| Compound | Space group | Method | Average volume per atom [A^3/atom] |
|---|---|---|---|
| monoclinic SnSbTeSe$_2$ | P2$_1$/m | r2SCAN+rVV10 | 30.7 |
| cubic VRuIrGa | F-43m | DFT-r2SCAN | 13.6 |